First-principles data

r2SCAN gives Ca$_2$Pt$_3$GaGe$_4$ (P$\bar{4}$m2) a plasma frequency of 5.11 eV, a rms Fermi velocity of 7.14 ×10⁵ m/s, a resistivity times mean free path of 14.0 ×10⁻¹⁶ Ω m², a lowest plasma frequency of 3.90 eV, a highest plasma frequency of 5.62 eV and a resistivity times mean free path along best axis of 11.8 ×10⁻¹⁶ Ω m².
r2SCAN+U+rVV10 predicts that Tl$_2$Cu$_3$(AsF$_6$)F$_6$ (R$\bar{3}$m) has a plasma frequency of 0.53 eV, a rms Fermi velocity of 0.62 ×10⁵ m/s, a resistivity times mean free path of 123 ×10⁻¹⁶ Ω m², a lowest plasma frequency of 0.06 eV, a highest plasma frequency of 0.65 eV and a resistivity times mean free path along best axis of 82.5 ×10⁻¹⁶ Ω m².
r2SCAN predicts that CaAuIn$_6$ (P4/mmm) has a plasma frequency of 5.02 eV, a rms Fermi velocity of 9.20 ×10⁵ m/s, a resistivity times mean free path of 19.2 ×10⁻¹⁶ Ω m², a lowest plasma frequency of 4.39 eV, a highest plasma frequency of 5.31 eV and a resistivity times mean free path along best axis of 17.7 ×10⁻¹⁶ Ω m².
r2SCAN gives YPtZnGe$_2$ (I$\bar{4}$m2) a plasma frequency of 4.35 eV, a rms Fermi velocity of 7.99 ×10⁵ m/s, a resistivity times mean free path of 21.7 ×10⁻¹⁶ Ω m², a lowest plasma frequency of 3.76 eV, a highest plasma frequency of 4.61 eV and a resistivity times mean free path along best axis of 20.3 ×10⁻¹⁶ Ω m².
r2SCAN+rVV10 predicts that Ba$_3$In$_2$Sb$_4$ (C2/m) has a plasma frequency of 0.98 eV, a rms Fermi velocity of 3.41 ×10⁵ m/s, a resistivity times mean free path of 188 ×10⁻¹⁶ Ω m², a lowest plasma frequency of 0.37 eV, a highest plasma frequency of 1.53 eV and a resistivity times mean free path along best axis of 83.5 ×10⁻¹⁶ Ω m².
r2SCAN gives TaPd$_2$Au (Pmmm) a plasma frequency of 5.51 eV, a rms Fermi velocity of 5.95 ×10⁵ m/s, a resistivity times mean free path of 10.2 ×10⁻¹⁶ Ω m², a lowest plasma frequency of 5.03 eV, a highest plasma frequency of 6.14 eV and a resistivity times mean free path along best axis of 8.12 ×10⁻¹⁶ Ω m².
r2SCAN gives PtInGa (Pnma) a plasma frequency of 7.38 eV, a rms Fermi velocity of 10.5 ×10⁵ m/s, a resistivity times mean free path of 9.86 ×10⁻¹⁶ Ω m², a lowest plasma frequency of 7.20 eV, a highest plasma frequency of 7.59 eV and a resistivity times mean free path along best axis of 9.46 ×10⁻¹⁶ Ω m².
r2SCAN predicts that BaMg5 (F-43m) has a plasma frequency of 4.65 eV, a rms Fermi velocity of 6.34 ×10⁵ m/s and a resistivity times mean free path of 15.4 ×10⁻¹⁶ Ω m².
r2SCAN gives MgCrN$_2$ (Pna2$_1$) a plasma frequency of 0.80 eV, a rms Fermi velocity of 1.58 ×10⁵ m/s, a resistivity times mean free path of 147 ×10⁻¹⁶ Ω m², a lowest plasma frequency of 0.66 eV, a highest plasma frequency of 0.88 eV and a resistivity times mean free path along best axis of 126 ×10⁻¹⁶ Ω m².
r2SCAN predicts that Ta2RhPd (I4/mmm) has a plasma frequency of 6.59 eV, a rms Fermi velocity of 6.00 ×10⁵ m/s, a resistivity times mean free path of 7.31 ×10⁻¹⁶ Ω m², a lowest plasma frequency of 6.45 eV, a highest plasma frequency of 6.87 eV and a resistivity times mean free path along best axis of 6.85 ×10⁻¹⁶ Ω m².
r2SCAN predicts that AgZr3S6 (R-3) has a plasma frequency of 2.28 eV, a rms Fermi velocity of 3.75 ×10⁵ m/s, a resistivity times mean free path of 37.4 ×10⁻¹⁶ Ω m², a lowest plasma frequency of 1.06 eV, a highest plasma frequency of 2.70 eV and a resistivity times mean free path along best axis of 27.2 ×10⁻¹⁶ Ω m².
r2SCAN predicts that TaNiPtCu (I$\bar{4}$m2) has a plasma frequency of 2.29 eV, a rms Fermi velocity of 2.38 ×10⁵ m/s, a resistivity times mean free path of 32.1 ×10⁻¹⁶ Ω m², a lowest plasma frequency of 1.37 eV, a highest plasma frequency of 2.64 eV and a resistivity times mean free path along best axis of 27.9 ×10⁻¹⁶ Ω m².
r2SCAN+rVV10 gives Y$_8$P$_3$Te$_3$S (R$\bar{3}$m) a plasma frequency of 2.35 eV, a rms Fermi velocity of 3.72 ×10⁵ m/s, a resistivity times mean free path of 36.9 ×10⁻¹⁶ Ω m², a lowest plasma frequency of 1.54 eV, a highest plasma frequency of 2.67 eV and a resistivity times mean free path along best axis of 29.3 ×10⁻¹⁶ Ω m².
r2SCAN predicts that La$_2$In (Pnma) has a plasma frequency of 1.89 eV, a rms Fermi velocity of 2.15 ×10⁵ m/s, a resistivity times mean free path of 33.3 ×10⁻¹⁶ Ω m², a lowest plasma frequency of 1.82 eV, a highest plasma frequency of 1.98 eV and a resistivity times mean free path along best axis of 31.2 ×10⁻¹⁶ Ω m².
r2SCAN gives ScFeCo2Sb2 (Pmn21) a plasma frequency of 2.14 eV, a rms Fermi velocity of 3.44 ×10⁵ m/s, a resistivity times mean free path of 41.3 ×10⁻¹⁶ Ω m², a lowest plasma frequency of 0.84 eV, a highest plasma frequency of 2.58 eV and a resistivity times mean free path along best axis of 29.7 ×10⁻¹⁶ Ω m².